Computed values

| crystal | symmetry | theory | sizes of spin moments (with spin-orbit coupling, Hg) [μB] | sizes of spin moments (with spin-orbit coupling, F) [μB] | net spin moment (with spin-orbit coupling) [μB per formula unit] |
|---|---|---|---|---|---|
| RbLiHgF6 | P312 | r2SCAN | 0.57 | 0.23 | 1.97 |